When (101)-oriented NiSi contact on (111)-oriented silicon, with tellurium substituted for silicon at the interface (incorporated dose: 0.97x10^14 at/cm2) is calculated with DFT (r2SCAN) (remark: an idealized interface; this method failed its lab check), the impurity energy at the interface relative to the Si interior is -2.30 eV, the ΔE$_{seg}$ (NiSi bulk → interface) is -2.38 eV and the ΔΦ$_{Bn}$ (doped − undoped) is -0.06 eV.
When Ni$_{3}$H$_{2}$Se (P4/nmm, no. 129) is calculated with isotropic Eliashberg theory in r2SCAN, the isotropic Eliashberg T$_{c}$ (r2SCAN) is 0.8 K.